Computed values

r2SCAN gives CrGa₃Mg₂S₈ in R3̄m an E_hull of 93 meV atom⁻¹, a cohesive energy per atom of 3.82 eV atom⁻¹ and a ρ_calc of 3.47 g cm⁻³.
r2SCAN+rVV10 gives ZrIn₃Y₃Se₈ in R3̄m an E_hull of 34 meV atom⁻¹, a cohesive energy per atom of 4.74 eV atom⁻¹ and a ρ_calc of 5.14 g cm⁻³.
r2SCAN predicts that DyNbO4 in C2/c (remark: 4f levels left out) has an E_hull of 0.0 meV atom⁻¹ and a ρ_calc of 7.21 g cm⁻³.
r2SCAN+rVV10 predicts that C₄H₈GeO₈ in P2₁/c has an E_hull of 114 meV atom⁻¹, a cohesive energy per atom of 4.60 eV atom⁻¹ and a ρ_calc of 2.38 g cm⁻³.
r2SCAN+rVV10 predicts that Pb₂BaRb₂S₄ in C2/m has an E_hull of 45 meV atom⁻¹, a cohesive energy per atom of 3.73 eV atom⁻¹, a ρ_calc of 4.85 g cm⁻³ and a formation energy with SOC of -1.214 eV atom⁻¹.
r2SCAN+rVV10 predicts that C₄H₇AsO₂S₂ in Fdd2 has an E_hull of 159 meV atom⁻¹, a cohesive energy per atom of 4.21 eV atom⁻¹ and a ρ_calc of 2.25 g cm⁻³.
r2SCAN+U predicts that Ti₅MgO₁₀ in P2₁/m has an E_hull of 0.0 meV atom⁻¹ and a ρ_calc of 3.80 g cm⁻³.
r2SCAN+rVV10 gives ThKCsBr₆ in P3̄1c an E_hull of 58 meV atom⁻¹, a cohesive energy per atom of 3.87 eV atom⁻¹, a ρ_calc of 3.72 g cm⁻³ and a formation energy with SOC of -1.983 eV atom⁻¹.
r2SCAN predicts that GaNa₆P₃ in P1̄ has an E_hull of 0.0 meV atom⁻¹, a cohesive energy per atom of 2.49 eV atom⁻¹ and a ρ_calc of 2.21 g cm⁻³.
r2SCAN+rVV10 predicts that SnSb₆Te₁₀ in R3̄m has an E_hull of 0.0 meV atom⁻¹, a cohesive energy per atom of 2.81 eV atom⁻¹, a ρ_calc of 6.36 g cm⁻³ and a formation energy with SOC of -0.142 eV atom⁻¹.
r2SCAN predicts that SrBa₂Li₄P₄ in Immm has an E_hull of 6 meV atom⁻¹, a cohesive energy per atom of 3.40 eV atom⁻¹ and a ρ_calc of 3.61 g cm⁻³.
r2SCAN predicts that ZnPdO3 in R-3 has an E_hull of 27 meV atom⁻¹, a cohesive energy per atom of 3.76 eV atom⁻¹ and a ρ_calc of 6.89 g cm⁻³.
r2SCAN+U predicts that U₂YBa₃O₉ in Cm has an E_hull of 29 meV atom⁻¹ and a ρ_calc of 7.30 g cm⁻³.
r2SCAN gives Sn₂PaLi₃S₆ in C2/m an E_hull of 48 meV atom⁻¹, a cohesive energy per atom of 4.19 eV atom⁻¹, a ρ_calc of 4.34 g cm⁻³ and a formation energy with SOC of -1.244 eV atom⁻¹.
r2SCAN+rVV10 gives C₂₈H₂₀N₂O₄ in P1̄ an E_hull of 243 meV atom⁻¹, a cohesive energy per atom of 5.34 eV atom⁻¹ and a ρ_calc of 1.41 g cm⁻³.
r2SCAN predicts that Li2Cr2O7·2H2O in Cc has an E_hull of 23 meV atom⁻¹, a cohesive energy per atom of 4.28 eV atom⁻¹ and a ρ_calc of 2.16 g cm⁻³. As measured, Li2Cr2O7(H2O)2 (phase not stated) has a density of 2.34 g/cm³ (from specific gravity).